Computed values

ScPS₄ [P1̄, triclinic] was studied in r2SCAN+rVV10, where its volume of the unit cell (Z = 2) equals 263.5 Å³. Hf₂TaFe [Fmmm, orthorhombic] was studied in MACE-MPA-0 (machine-learned potential), where its volume of the unit cell (32 atoms) equals 568.4 Å³. Sr2HfRuO6 [I4/m] was studied in SCAN (remark: doubtful), where its volume of the unit cell (Z = 2) equals 255.2 Å³. Mn2FeCo2 [R-3m] was studied in r²SCAN, where its volume of the unit cell (hexagonal axes) equals 182.0 Å³, its number of formula units Z equals 3 and its volume per atom equals 12.13 Å³.